Simulation summary

With r2SCAN, we obtain for Co1 Mn1 Ti2 (No. 225) (remark: metallic, and in good metals electrons carry most of the heat) a Pugh's ductility index (B/G) of 1.91, a longitudinal sound velocity v_L of 6.84 km/s, a shear sound velocity of 3.80 km/s, an average sound velocity of 4.24 km/s, a Debye temperature θ_D of 538 K and a minimum lattice thermal conductivity κ_min of 1.5 W/(m·K).
With r²SCAN+rVV10, we obtain for AgIn3Sb2Te2 (P-4m2) a Pugh's ductility index (B/G) of 2.61, a longitudinal sound velocity v_L of 3.42 km/s, a shear sound velocity of 1.72 km/s, an average sound velocity of 1.93 km/s, a Debye temperature θ_D of 178 K and a minimum lattice thermal conductivity κ_min of 0.36 W/(m·K).
Calculations on NbRhPdAu (I-4m2) with r2SCAN (remark: metallic, and in good metals electrons carry most of the heat) yield a Pugh's ductility index (B/G) of 2.76, a longitudinal sound velocity v_L of 5.02 km/s, a shear sound velocity of 2.48 km/s, an average sound velocity of 2.79 km/s, a Debye temperature θ_D of 332 K and a minimum lattice thermal conductivity κ_min of 0.89 W/(m·K).
With r2SCAN, we obtain for Al4 Ca3 Ga2 (No. 12) (remark: metallic, and in good metals electrons carry most of the heat) a Pugh's ductility index (B/G) of 1.31, a longitudinal sound velocity v_L of 5.83 km/s, a shear sound velocity of 3.58 km/s, an average sound velocity of 3.95 km/s, a Debye temperature θ_D of 416 K and a minimum lattice thermal conductivity κ_min of 0.90 W/(m·K).
Calculations on Cs1 Rb1 Te5 (No. 8) with r²SCAN+rVV10 yield a Pugh's ductility index (B/G) of 1.97, a longitudinal sound velocity v_L of 2.40 km/s, a shear sound velocity of 1.32 km/s, an average sound velocity of 1.48 km/s, a Debye temperature θ_D of 128 K and a minimum lattice thermal conductivity κ_min of 0.24 W/(m·K).
Calculations on Nb2Ni3Si (R-3m) with r2SCAN (remark: metallic, and in good metals electrons carry most of the heat) yield a Pugh's ductility index (B/G) of 1.82, a longitudinal sound velocity v_L of 6.81 km/s, a shear sound velocity of 3.84 km/s, an average sound velocity of 4.27 km/s, a Debye temperature θ_D of 542 K and a minimum lattice thermal conductivity κ_min of 1.5 W/(m·K).
Calculations on Ni7 Si2 Y3 (No. 166) with r2SCAN (remark: metallic, and in good metals electrons carry most of the heat) yield a Pugh's ductility index (B/G) of 2.26, a longitudinal sound velocity v_L of 5.64 km/s, a shear sound velocity of 2.97 km/s, an average sound velocity of 3.32 km/s, a Debye temperature θ_D of 406 K and a minimum lattice thermal conductivity κ_min of 1.1 W/(m·K).
With r2SCAN, we obtain for ScCoPdIn (F-43m) (remark: metallic, and in good metals electrons carry most of the heat) a Pugh's ductility index (B/G) of 1.99, a longitudinal sound velocity v_L of 4.99 km/s, a shear sound velocity of 2.74 km/s, an average sound velocity of 3.05 km/s, a Debye temperature θ_D of 357 K and a minimum lattice thermal conductivity κ_min of 0.90 W/(m·K).
Calculations on S3 Se1 Sn3 (No. 11) with r²SCAN+rVV10 yield a Pugh's ductility index (B/G) of 1.61, a longitudinal sound velocity v_L of 3.09 km/s, a shear sound velocity of 1.80 km/s, an average sound velocity of 2.00 km/s, a Debye temperature θ_D of 200 K and a minimum lattice thermal conductivity κ_min of 0.42 W/(m·K).
Calculations on Ge3 In6 La7 Ni5 (No. 174) with r2SCAN (remark: metallic, and in good metals electrons carry most of the heat) yield a Pugh's ductility index (B/G) of 2.18, a longitudinal sound velocity v_L of 4.01 km/s, a shear sound velocity of 2.14 km/s, an average sound velocity of 2.39 km/s, a Debye temperature θ_D of 250 K and a minimum lattice thermal conductivity κ_min of 0.57 W/(m·K).
With r2SCAN, we obtain for ordered Nb2W2.5Mo0.5 (No. 123) (remark: metallic, and in good metals electrons carry most of the heat) a Pugh's ductility index (B/G) of 2.66, a longitudinal sound velocity v_L of 5.25 km/s, a shear sound velocity of 2.63 km/s, an average sound velocity of 2.95 km/s, a Debye temperature θ_D of 344 K and a minimum lattice thermal conductivity κ_min of 0.90 W/(m·K).
With r2SCAN, we obtain for C2 Mo1 Ti1 (No. 166) (remark: metallic, and in good metals electrons carry most of the heat) a Pugh's ductility index (B/G) of 1.42, a longitudinal sound velocity v_L of 9.37 km/s, a shear sound velocity of 5.65 km/s, an average sound velocity of 6.24 km/s, a Debye temperature θ_D of 858 K and a minimum lattice thermal conductivity κ_min of 2.4 W/(m·K).
With r2SCAN, we obtain for H2 V1 (No. 139) (remark: metallic, and in good metals electrons carry most of the heat) a Pugh's ductility index (B/G) of 1.92, a longitudinal sound velocity v_L of 6.87 km/s, a shear sound velocity of 3.81 km/s, an average sound velocity of 4.25 km/s, a Debye temperature θ_D of 674 K and a minimum lattice thermal conductivity κ_min of 2.3 W/(m·K).
With r2SCAN, we obtain for Ga1 Ir1 Li1 Ta1 (No. 216) a Pugh's ductility index (B/G) of 2.06, a longitudinal sound velocity v_L of 4.94 km/s, a shear sound velocity of 2.68 km/s, an average sound velocity of 2.99 km/s, a Debye temperature θ_D of 367 K and a minimum lattice thermal conductivity κ_min of 0.97 W/(m·K).
Calculations on La2RuIn8 (P4/mmm) with r2SCAN (remark: metallic, and in good metals electrons carry most of the heat) yield a Pugh's ductility index (B/G) of 1.64, a longitudinal sound velocity v_L of 3.92 km/s, a shear sound velocity of 2.27 km/s, an average sound velocity of 2.52 km/s, a Debye temperature θ_D of 256 K and a minimum lattice thermal conductivity κ_min of 0.55 W/(m·K).
Calculations on As1 Se1 U1 (No. 129) with r2SCAN (remark: metallic, and in good metals electrons carry most of the heat) yield a Pugh's ductility index (B/G) of 1.61, a longitudinal sound velocity v_L of 4.02 km/s, a shear sound velocity of 2.34 km/s, an average sound velocity of 2.60 km/s, a Debye temperature θ_D of 271 K and a minimum lattice thermal conductivity κ_min of 0.60 W/(m·K).
Calculations on B2 Fe2 La3 N3 (No. 139) with r2SCAN (remark: metallic, and in good metals electrons carry most of the heat) yield a Pugh's ductility index (B/G) of 2.03, a longitudinal sound velocity v_L of 5.81 km/s, a shear sound velocity of 3.17 km/s, an average sound velocity of 3.54 km/s, a Debye temperature θ_D of 433 K and a minimum lattice thermal conductivity κ_min of 1.1 W/(m·K).
Calculations on C36H16N4O2 (No. 2) with r²SCAN+rVV10 yield a Pugh's ductility index (B/G) of 2.76, a longitudinal sound velocity v_L of 3.66 km/s, a shear sound velocity of 1.81 km/s, an average sound velocity of 2.03 km/s, a Debye temperature θ_D of 287 K and a minimum lattice thermal conductivity κ_min of 0.92 W/(m·K).
Calculations on Al24 O40 Zn3 (No. 8) with r2SCAN (remark: metallic, and in good metals electrons carry most of the heat) yield a Pugh's ductility index (B/G) of 1.97, a longitudinal sound velocity v_L of 9.30 km/s, a shear sound velocity of 5.11 km/s, an average sound velocity of 5.70 km/s, a Debye temperature θ_D of 805 K and a minimum lattice thermal conductivity κ_min of 2.4 W/(m·K).
With r2SCAN, we obtain for Al1 Cr1 Ni1 Ru1 (No. 216) (remark: metallic, and in good metals electrons carry most of the heat) a Pugh's ductility index (B/G) of 2.07, a longitudinal sound velocity v_L of 6.57 km/s, a shear sound velocity of 3.56 km/s, an average sound velocity of 3.97 km/s, a Debye temperature θ_D of 508 K and a minimum lattice thermal conductivity κ_min of 1.4 W/(m·K).
With r2SCAN, we obtain for sternbergite (AgFe2S3) a Pugh's ductility index (B/G) of 3.01, a longitudinal sound velocity v_L of 3.65 km/s, a shear sound velocity of 1.75 km/s, an average sound velocity of 1.97 km/s, a Debye temperature θ_D of 214 K and a minimum lattice thermal conductivity κ_min of 0.53 W/(m·K).
With r2SCAN, we obtain for Au2 Pt1 Sn6 (No. 162) (remark: metallic, and in good metals electrons carry most of the heat) a Pugh's ductility index (B/G) of 3.41, a longitudinal sound velocity v_L of 3.40 km/s, a shear sound velocity of 1.56 km/s, an average sound velocity of 1.76 km/s, a Debye temperature θ_D of 178 K and a minimum lattice thermal conductivity κ_min of 0.42 W/(m·K).
With r2SCAN, we obtain for Ag2 Au1 Ba1 (No. 160) (remark: metallic, and in good metals electrons carry most of the heat) a Pugh's ductility index (B/G) of 2.48, a longitudinal sound velocity v_L of 2.96 km/s, a shear sound velocity of 1.52 km/s, an average sound velocity of 1.70 km/s, a Debye temperature θ_D of 169 K and a minimum lattice thermal conductivity κ_min of 0.37 W/(m·K).
With r2SCAN, we obtain for Al3 Ir2 Pt1 Zr3 (No. 189) (remark: metallic, and in good metals electrons carry most of the heat) a Pugh's ductility index (B/G) of 2.68, a longitudinal sound velocity v_L of 5.14 km/s, a shear sound velocity of 2.57 km/s, an average sound velocity of 2.88 km/s, a Debye temperature θ_D of 331 K and a minimum lattice thermal conductivity κ_min of 0.85 W/(m·K).
With r2SCAN, we obtain for Ba1 Ge3 Ni1 (No. 63) (remark: metallic, and in good metals electrons carry most of the heat) a Pugh's ductility index (B/G) of 1.71, a longitudinal sound velocity v_L of 4.34 km/s, a shear sound velocity of 2.49 km/s, an average sound velocity of 2.77 km/s, a Debye temperature θ_D of 301 K and a minimum lattice thermal conductivity κ_min of 0.69 W/(m·K).
With r2SCAN, we obtain for Nb6 Pt5 Rh1 (No. 71) (remark: metallic, and in good metals electrons carry most of the heat) a Pugh's ductility index (B/G) of 2.05, a longitudinal sound velocity v_L of 5.38 km/s, a shear sound velocity of 2.93 km/s, an average sound velocity of 3.26 km/s, a Debye temperature θ_D of 385 K and a minimum lattice thermal conductivity κ_min of 0.98 W/(m·K).
Calculations on ordered Hf0.5Ti0.5Cu2 (No. 65) with r2SCAN (remark: metallic, and in good metals electrons carry most of the heat) yield a Pugh's ductility index (B/G) of 3.94, a longitudinal sound velocity v_L of 4.58 km/s, a shear sound velocity of 2.00 km/s, an average sound velocity of 2.25 km/s, a Debye temperature θ_D of 278 K and a minimum lattice thermal conductivity κ_min of 0.82 W/(m·K).
Calculations on Au4 In1 Sc3 (No. 123) with r2SCAN (remark: metallic, and in good metals electrons carry most of the heat) yield a Pugh's ductility index (B/G) of 3.62, a longitudinal sound velocity v_L of 3.69 km/s, a shear sound velocity of 1.66 km/s, an average sound velocity of 1.87 km/s, a Debye temperature θ_D of 208 K and a minimum lattice thermal conductivity κ_min of 0.54 W/(m·K).
With r2SCAN, we obtain for Sr2ZnAsN (P21/m) a Pugh's ductility index (B/G) of 1.59, a longitudinal sound velocity v_L of 4.63 km/s, a shear sound velocity of 2.71 km/s, an average sound velocity of 3.00 km/s, a Debye temperature θ_D of 316 K and a minimum lattice thermal conductivity κ_min of 0.70 W/(m·K).
Calculations on La4 Pd1 Pt3 (No. 25) with r2SCAN (remark: metallic, and in good metals electrons carry most of the heat) yield a Pugh's ductility index (B/G) of 4.01, a longitudinal sound velocity v_L of 3.32 km/s, a shear sound velocity of 1.43 km/s, an average sound velocity of 1.62 km/s, a Debye temperature θ_D of 164 K and a minimum lattice thermal conductivity κ_min of 0.40 W/(m·K).
Calculations on Bi1 Cu1 Ge1 Y2 (No. 194) with r2SCAN (remark: metallic, and in good metals electrons carry most of the heat) yield a Pugh's ductility index (B/G) of 1.63, a longitudinal sound velocity v_L of 4.41 km/s, a shear sound velocity of 2.56 km/s, an average sound velocity of 2.84 km/s, a Debye temperature θ_D of 294 K and a minimum lattice thermal conductivity κ_min of 0.64 W/(m·K).
With r2SCAN, we obtain for La3Ru2Ga3 (C2/m) (remark: metallic, and in good metals electrons carry most of the heat) a Pugh's ductility index (B/G) of 2.25, a longitudinal sound velocity v_L of 3.89 km/s, a shear sound velocity of 2.05 km/s, an average sound velocity of 2.29 km/s, a Debye temperature θ_D of 239 K and a minimum lattice thermal conductivity κ_min of 0.54 W/(m·K).